Q: What does r2SCAN give for Li2O [Fm-3m]?
A: The unit cell volume (12 atoms) is 96.36 Å³.

Task: estimate the r2SCAN+U result for O8 V2 Zn3 [No. 2].
Answer: unit cell volume 160.0 Å³ and number of atoms in the cell 13

Task: estimate the r2SCAN result for N1 Na9 S3 [No. 221].
Answer: unit cell volume 260.0 Å³, number of atoms in the cell 13 and volume per atom 20.00 Å³

Task: estimate the PBEsol result for Sn1 Zr3 [No. 59].
Answer: unit cell volume 173.3 Å³ and number of formula units Z 2

Task: estimate the PET-OMAD-S (machine-learned potential) result for Pt2 Si1 [No. 139] (remark: doubtful).
Answer: unit cell volume 91.40 Å³ and number of formula units Z 2

Q: What does PBEsol give for Co1 Fe1 Mn1 Pt1 [No. 119] (remark: not the ground state)?
A: The unit cell volume is 93.22 Å³ and the number of formula units Z is 2.

Q: What does r2SCAN give for Li2 Sn2 Te3 [No. 164]?
A: The unit cell volume is 202.8 Å³ and the number of formula units Z is 1.

Task: estimate the PBEsol result for Cd1 Se3 Zn2 [No. 36].
Answer: unit cell volume (24 atoms) 578.8 Å³ and volume per atom 24.11 Å³

Q: What does r2SCAN give for C1 Lu1 Pt1 Y2 [No. 63]?
A: The unit cell volume is 422.4 Å³ and the number of atoms in the cell is 20.

Task: estimate the r2SCAN result for O2 Pb1 S1 Ti1 [No. 123].
Answer: unit cell volume (Z = 1) 77.03 Å³ and volume per atom 15.41 Å³

Task: estimate the PBEsol result for Be1 S2 Se2 Zn3 [No. 160].
Answer: unit cell volume (hexagonal axes, 24 atoms) 466.5 Å³

Task: estimate the r2SCAN+rVV10 result for Ni4 Sr3 [No. 12].
Answer: unit cell volume (Z = 4) 743.7 Å³ and volume per atom 26.56 Å³